First-principles data

With PET-OMat-S (machine-learned potential), we obtain for NaGeP (space group P6₃mc, #186) a unit cell volume of 133.1 Å³, a number of atoms in the cell of 6 and a volume per atom of 22.18 Å³.
Calculations on BaTi₂O₅ (space group C2/m, #12) with r²SCAN+rVV10 yield a volume of the conventional unit cell (Z = 6) of 603.8 Å³.
With GGA-PBEsol, we obtain for KBaGeO₃F (space group P6̄m2, #187) a cell volume of 147.2 Å³ and a number of atoms in the cell of 7.
Calculations on RuCuBi₂O₆ (space group R3, #146) with SevenNet-l3i5 (machine-learned potential) (remark: not the ground state) yield a unit cell volume (hexagonal axes, Z = 3) of 409.4 Å³.
With r²SCAN, we obtain for Sc3IrSi3 (space group C2/m) a cell volume of 486.6 Å³, a number of atoms in the cell of 28 and a volume per atom of 17.38 Å³.
With GGA-PBEsol, we obtain for Nd₅AgCdBi (space group Fmmm, #69) a unit cell volume (64 atoms) of 1869 Å³.
With SevenNet-l3i5 (machine-learned potential), we obtain for NaCuC2 (space group P4/mmm) a volume of the unit cell of 69.07 Å³ and a number of formula units Z of 1.
Calculations on Sc₆PdAs₂Se₃ (space group C2/m, #12) with r²SCAN yield a unit cell volume (24 atoms) of 490.8 Å³.